DFT results

Crystal, Symmetry, Theory, Result
cubic Cu3Pt, #221, EAM (force field), volume of the conventional unit cell 47.20 Å³; number of formula units Z 1; volume per atom 11.80 Å³
orthorhombic perovskite barium cerate, #62, PET-OMat-S (machine-learned potential), volume of the unit cell (Z = 4) 350.7 Å³
monoclinic B5SeS4, #12, r2SCAN meta-GGA, unit cell volume 602.8 Å³; number of formula units Z 4
tetragonal WSiC2, #115, DFT (PBEsol), volume of the conventional unit cell (4 atoms) 46.83 Å³
wurtzite gallium phosphide, #186, DFT (PBEsol), cell volume V (Z = 2) 80.33 Å³
tetragonal BaSrCa2Bi2O, #107, r2SCAN meta-GGA, unit-cell volume 424.3 Å³; number of atoms in the cell 14; volume per atom 30.31 Å³
cubic LiAgZnIn, #216, HSE06 hybrid DFT, cell volume V 277.4 Å³; number of formula units Z 4; volume per atom 17.34 Å³
trigonal ordered CdSe0.25Te0.75, #156, r2SCAN meta-GGA, conventional cell volume 269.0 Å³; number of atoms in the cell 8
orthorhombic CaInI3, #63, HSE06 hybrid DFT, volume of the conventional unit cell 817.8 Å³; number of formula units Z 4
Ba2SI2, Ibam, DFT (PBE), unit-cell volume 918.3 Å³; number of atoms in the cell 20; volume per atom 45.92 Å³
hexagonal NaC12, #191, DFT-LDA, cell volume V (13 atoms) 119.1 Å³
rhombohedral Li3Fe4S7, #146, r2SCAN meta-GGA, volume of the unit cell (hexagonal axes) 823.2 Å³; number of atoms in the cell 42
hcp silver, -, DFT (PBE), cell volume (2 atoms) 36.26 Å³
rhombohedral Pb3Si, #160, DFT (PBE), "volume of the conventional unit cell (hexagonal axes, 12 atoms) 447.1 Å³"
Pt2Mo-type MoNi2, #71, DFT (PBEsol), volume of the conventional unit cell 71.30 Å³; number of formula units Z 2
ScInPo2, P-3m1, WC, volume of the conventional unit cell (4 atoms) 129.7 Å³; volume per atom 32.42 Å³
monoclinic scandium niobate, #15, DFT (PBEsol), unit cell volume (Z = 4) 259.3 Å³
orthorhombic C10H6O4, #43, r²SCAN+rVV10, unit-cell volume (160 atoms) 1550 Å³; volume per atom 9.690 Å³
tetragonal Hf4AlP, #97, r2SCAN meta-GGA, volume of the conventional unit cell 225.0 Å³; number of atoms in the cell 12
Hg2STe, P3m1, DFT-LDA, unit cell volume 231.3 Å³; number of atoms in the cell 8; volume per atom 28.91 Å³
cubic La12CoNi6, #204, r2SCAN meta-GGA, cell volume (Z = 2) 1026 Å³
triclinic Ge4Zn2O4Br3Cl, #1, rev-vdW-DF2, volume of the unit cell (14 atoms) 261.5 Å³
monoclinic Ta2Si3, #12, MACE-MPA-0 (machine-learned potential), unit cell volume 150.4 Å³; number of atoms in the cell 10; volume per atom 15.04 Å³
tetragonal ordered MgTe0.5S0.5, #123, DFT (PBEsol), unit cell volume 87.39 Å³; number of atoms in the cell 4